First-principles data

| Crystal | Symmetry | Theory | Result |
|---|---|---|---|
| orthorhombic Cs2Te3 | Cmc2_1 | r2SCAN+rVV10 and r2SCAN | elastic constant C44 6.1 GPa; elastic constant C55 11.3 GPa; elastic constant C66 9.4 GPa |
| hexagonal Co3FeYB | P6/mmm | r2SCAN | elastic constant C11 199 GPa; elastic constant C12 165 GPa; elastic constant C13 102 GPa; elastic constant C33 327 GPa; elastic constant C44 79.4 GPa |
| Ruddlesden-Popper HfSr2O4 | I4/mmm | r2SCAN | elastic constant C11 280 GPa; elastic constant C12 48.6 GPa; elastic constant C13 73.4 GPa; elastic constant C33 248 GPa; elastic constant C44 65.8 GPa; elastic constant C66 62.2 GPa |
| triclinic C18H28N4O8 | P-1 | r2SCAN+rVV10 | elastic constant C44 14.3 GPa; elastic constant C55 17.9 GPa; elastic constant C66 10.2 GPa; elastic constant C14 -0.5 GPa; elastic constant C15 2.6 GPa; elastic constant C16 -7.1 GPa |
| monoclinic Sc3BiS6 | P2_1/m | r2SCAN | elastic constant C11 120 GPa; elastic constant C12 31.7 GPa; elastic constant C13 54.4 GPa; elastic constant C22 130 GPa; elastic constant C23 56.0 GPa; elastic constant C33 141 GPa |
| monoclinic SrMn3P4O14 | P2_1/c | r2SCAN+U | elastic constant C11 135 GPa; elastic constant C12 56.9 GPa; elastic constant C13 69.4 GPa; elastic constant C22 121 GPa; elastic constant C23 65.9 GPa; elastic constant C33 175 GPa |
| tetragonal BiInNi2Zr2 | I-42d | r2SCAN | elastic constant C11 235 GPa; elastic constant C12 66.0 GPa; elastic constant C13 65.3 GPa; elastic constant C33 228 GPa; elastic constant C44 63.0 GPa; elastic constant C66 63.3 GPa |
| rhombohedral Al2Zn3S6 | R3 | r2SCAN | elastic constant C15 -0.1 GPa |
| ZrSnO3 | R-3 | r2SCAN+rVV10 | elastic constant C15 -3.6 GPa |
| La2YScP4 | P2/m | r2SCAN | elastic constant C44 63.6 GPa; elastic constant C55 64.8 GPa; elastic constant C66 53.4 GPa; elastic constant C15 -15.0 GPa; elastic constant C25 15.6 GPa; elastic constant C35 0.9 GPa |
| hexagonal GaMn4C2As | P-6m2 | r2SCAN | elastic constant C11 276 GPa; elastic constant C12 87.4 GPa; elastic constant C13 97.6 GPa; elastic constant C33 288 GPa; elastic constant C44 93.7 GPa |
| rhombohedral AgPd2Sr | R-3m | r2SCAN | elastic constant C11 139 GPa; elastic constant C12 70.1 GPa; elastic constant C13 59.7 GPa; elastic constant C33 155 GPa; elastic constant C44 28.8 GPa; elastic constant C14 7.0 GPa |